Calculated properties

Li3Sb [Immm]; PBEsol; αV/3 (300 K): 32.53 ×10⁻⁶ K⁻¹; mean Gruneisen parameter ⟨γ⟩ (300 K): 1.566; Cp at room temperature: 91.60 J/(mol K); third-law entropy at 298.15 K: 108.48 J/(mol K)
ordered MgTe0.75Se0.25 [#215]; PBEsol; αV/3 (300 K): 4.345 ×10⁻⁶ K⁻¹; mean Gruneisen parameter ⟨γ⟩ (300 K): 0.412; Cp at room temperature: 46.82 J/(mol K); third-law entropy at 298.15 K: 74.90 J/(mol K)